## kagome metal CsTi3Bi5
r2SCAN results
shear modulus (isotropic average): 14.6 GPa
polycrystalline Young's modulus E: 36.9 GPa
polycrystalline Poisson's ratio ν: 0.265
elastic tensor component C11: 81.2 GPa
elastic tensor component C12: 34.9 GPa
elastic tensor component C13: 11.8 GPa

## KAl3(SO4)2(OH)6 in R-3m
revPBE+D3 results
shear modulus (isotropic average): 52.3 GPa
polycrystalline Young's modulus E: 122 GPa
polycrystalline Poisson's ratio ν: 0.170
elastic tensor component C11: 182 GPa
elastic tensor component C12: 44.8 GPa
elastic tensor component C13: 24.4 GPa